Computed values

With r2SCAN, we obtain for Au2NiSc4Zn (R-3m) an avg. Bader vol. (Sc) of 11.3 Å3, an avg. Bader vol. (Ni) of 22.1 Å3, an avg. Bader vol. (Au) of 29.2 Å3 and an avg. Bader vol. (Zn) of 20.7 Å3.
With r2SCAN+rVV10, we obtain for As6BaSr8 (R-3) an avg. Bader vol. (Ba) of 29.0 Å3, an avg. Bader vol. (Sr) of 21.9 Å3 and an avg. Bader vol. (As) of 48.7 Å3.
Calculations on PtTe5 (C2/m) with r2SCAN+rVV10 yield an avg. Bader vol. (Pt) of 21.5 Å3 and an avg. Bader vol. (Te) of 30.2 Å3.
With r2SCAN, we obtain for InGa2Ge2 (I4/mmm) an avg. Bader vol. (In) of 25.8 Å3, an avg. Bader vol. (Ga) of 18.2 Å3 and an avg. Bader vol. (Ge) of 22.3 Å3.